When Mn3VO6 (P1) is calculated with r2SCAN+U, the unit cell volume (Z = 1) is 106.8 Å³ and the volume per atom is 10.68 Å³. When VPtGa (P63/mmc) is calculated with PET-OMat-S (machine-learned potential) (remark: not the ground state), the unit cell volume is 88.67 Å³ and the number of atoms in the cell is 6.